{"formula": "B1 LaSe", "xc": "r2SCAN+rVV10", "volume of the conventional unit cell (8 atoms) [Å³]": 225.0, "volume per atom [Å³]": 28.13}
{"formula": "Be1 Hg1 Mg2 Te6 Zn2", "sg": "C2, No. 5", "xc": "PET-OMat-S (machine-learned potential)", "volume of the conventional unit cell [Å³]": 742.1, "number of formula units Z": 2, "volume per atom [Å³]": 30.92}
{"formula": "Pb3 S4 Zn1", "sg": "P-1, No. 2", "xc": "PBEsol", "volume of the conventional unit cell [Å³]": 186.2, "number of formula units Z": 1, "volume per atom [Å³]": 23.28}
{"formula": "Bi1 Li11 O8", "sg": "P-1, No. 2", "xc": "r2SCAN", "volume of the conventional unit cell [Å³]": 188.8, "number of atoms in the cell": 20, "volume per atom [Å³]": 9.440}
{"formula": "Gd3 In5 O12", "sg": "P31m, No. 157", "xc": "r2SCAN", "volume of the conventional unit cell [Å³]": 845.4, "number of formula units Z": 3}
{"formula": "Re1 S8 Sn2 Zr1", "sg": "C2/m, No. 12", "xc": "PBEsol", "volume of the conventional unit cell (Z = 2) [Å³]": 538.5, "volume per atom [Å³]": 22.44}
{"formula": "Ge2 Ti2 V1", "sg": "P4/mbm, No. 127", "xc": "PET-OMat-S (machine-learned potential)", "volume of the conventional unit cell (10 atoms) [Å³]": 155.0}
{"formula": "Sr3LaO4", "sg": "C2/m", "xc": "SOGGA", "volume of the conventional unit cell (16 atoms) [Å³]": 266.1}
{"formula": "I3 Y2", "sg": "C2/m, No. 12", "xc": "vdW-DF3-opt2", "volume of the conventional unit cell (20 atoms) [Å³]": 712.0, "volume per atom [Å³]": 35.60}
{"formula": "marcasite-type FeSe2", "sg": "Pnnm", "xc": "MS2", "volume of the conventional unit cell (Z = 2) [Å³]": 98.46, "volume per atom [Å³]": 16.41}
{"formula": "TaRu2In", "sg": "P4/mmm", "xc": "HSE12", "volume of the conventional unit cell (4 atoms) [Å³]": 63.59}
{"formula": "Cd4Zn4Se7Te", "sg": "P3m1", "xc": "PET-OMat-S (machine-learned potential)", "volume of the conventional unit cell [Å³]": 438.9, "number of formula units Z": 1}
{"formula": "Cr1 O7 Rb1 V2", "sg": "P2/c, No. 13", "xc": "r2SCAN+U", "volume of the conventional unit cell (Z = 2) [Å³]": 275.9}
{"formula": "HfNi5", "sg": "F-43m", "xc": "r2SCAN", "volume of the conventional unit cell (24 atoms) [Å³]": 289.9}
{"formula": "Y2RhIrGa", "sg": "Imm2", "xc": "r2SCAN", "volume of the conventional unit cell (Z = 2) [Å³]": 200.3, "volume per atom [Å³]": 20.03}
{"formula": "LiGaSeS", "sg": "I212121", "xc": "AM05", "volume of the conventional unit cell (16 atoms) [Å³]": 345.4}
{"formula": "WTe2", "sg": "R3m", "xc": "r2SCAN+rVV10", "volume of the conventional unit cell (hexagonal axes, Z = 3) [Å³]": 234.4}
{"formula": "B4 Sc1 Y1", "sg": "Immm, No. 71", "xc": "r2SCAN", "volume of the conventional unit cell [Å³]": 133.8, "number of formula units Z": 2, "volume per atom [Å³]": 11.15}
{"formula": "Ni2 Y3 Zn9", "sg": "Immm, No. 71", "xc": "r2SCAN", "volume of the conventional unit cell [Å³]": 469.0, "number of atoms in the cell": 28}
{"formula": "Mo2Ru", "sg": "Cmme", "xc": "HSE06", "volume of the conventional unit cell (Z = 4) [Å³]": 177.5}
{"formula": "SrCaAg10", "sg": "Pmmm", "xc": "r2SCAN", "volume of the conventional unit cell [Å³]": 254.2, "number of formula units Z": 1}
{"formula": "H", "sg": "P63/mmc, No. 194", "xc": "rev-vdW-DF2", "remark": "doubtful", "volume of the conventional unit cell (4 atoms) [Å³]": 49.59}
{"formula": "Hf1 S8 Sn2 Ti1", "sg": "C2/m, No. 12", "xc": "MACE-MPA-0 (machine-learned potential)", "volume of the conventional unit cell [Å³]": 551.1, "number of formula units Z": 2}
{"formula": "LiHSe", "sg": "Ama2", "xc": "MS1", "volume of the conventional unit cell (12 atoms) [Å³]": 218.7, "volume per atom [Å³]": 18.23}